Calculated properties

We ran PBEsol on ScBN2 (P4/mmm, No. 123) and found that its cell volume V is 36.46 Å³ and its number of atoms in the cell is 4.